crystal  space group  system  method  remark  energy of substitution [eV]
ZrIr5P  P4/mmm  Na-for-Zr substitution (Na_Zr), 1 in 4  SG4  doubtful: it includes the strain energy of another functional's geometry  6.24
AlB2-type YB2  -  Cd-for-Y substitution (Cd_Y), 1 in 8  DFT-PBEsol  -  2.91
Bi2TiO5  Cmc21  P substituting for O (1-fold site), 1 in 20  DFT-r2SCAN  -  5.61
NbSe2Br2  C2/m  P-for-Se substitution (P_Se) (site 1 of 2), 1 in 20  r2SCAN+D3(BJ)-ATM  doubtful: it includes the strain energy of another functional's geometry  0.71